First-principles data

r2SCAN meta-GGA predicts that TiSi(001)/Si(111) interface with interstitial H (incorporated dose: 0.49x10^14 at/cm2) (remark: an idealized interface; this method failed its lab check) has a change in n-type Schottky barrier height (doped − undoped) of -0.01 eV.

r2SCAN meta-GGA predicts that TiP-type HfAs has a F_vib(50 K) of 29 meV per atom, a F_vib(100 K) of 24 meV per atom, a F_vib(200 K) of 4 meV per atom, a F_vib(298 K) of -27 meV per atom, a F_vib(600 K) of -167 meV per atom and a F_vib(1000 K) of -412 meV per atom.

r²SCAN+rVV10 gives tetragonal NaGaTe₂ (I4/mcm, no. 140) a convex hull distance ΔE_hull of 0.0 meV per atom, an atomization energy per atom of 3.00 eV atom⁻¹, a ρ of 5.10 g/cm³ and a spin-orbit-corrected formation energy per atom of -0.700 eV atom⁻¹.

r2SCAN meta-GGA gives monoclinic HgNp(PO₄)₂ (C2/m, no. 12) a formation enthalpy of -2.43 eV atom⁻¹.

r2SCAN meta-GGA gives a random solid solution of Zn₂MoO₄(Se₀.₇Te₀.₃O₃) (P2₁, no. 4) a mean first-shell distance R for Se–O pairs of 1.72 Å and a mean first-shell distance R for Te–O pairs of 1.89 Å.

GGA-PBEsol predicts that tetragonal Au₅Cd₄ (I4/mmm, no. 139) (lattice parameters set to Au₅Ag₄ values) has a density of states within about 0.2 eV of the Fermi energy of 0.280 states/eV per atom.

r2SCAN meta-GGA predicts that SrInAsO (P63mc) has a convex hull distance ΔE_hull of 1 meV per atom, an atomization energy per atom of 4.16 eV atom⁻¹ and a ρ of 5.25 g/cm³.

r2SCAN meta-GGA predicts that hexagonal La₃CoAl₃Sn₂ (P6̄2m, no. 189) has a zz component of the La electric-field-gradient tensor in its principal axis system of -4.73 ×10²¹ V/m², a lanthanum electric field gradient (EFG) asymmetry parameter of 0.83, an abs(CQ) for La of 23.6 MHz, a La NQR frequency ν_NQR (highest line) of 4.67 MHz, a zz component of the Co electric-field-gradient tensor in its principal axis system of 4.11 ×10²¹ V/m² and a cobalt electric field gradient (EFG) asymmetry parameter of 0.03.